Simulation summary

FeCuAl2 (space group P4/mmm) by r2SCAN meta-GGA => atomic volume 12 A^3/atom
Ca2ZnN2 (space group I4/mmm) by r2SCAN meta-GGA => Pugh's ratio B/G 1.81, longitudinal wave speed cL 6.52 km/s, transverse wave speed cT 3.68 km/s, average acoustic velocity 4.09 km/s, θ_Debye 484 K, minimum lattice thermal conductivity κ_min 1.2 W m⁻¹ K⁻¹